## CoAs2O6 (P-31m)
SevenNet-l3i5 (machine-learned potential) results
unit cell volume (9 atoms): 92.97 Å³

## AcCdBiO (P4/nmm)
r2SCAN+rVV10 results
volume of the unit cell: 199.4 Å³
number of formula units Z: 2
volume per atom: 24.93 Å³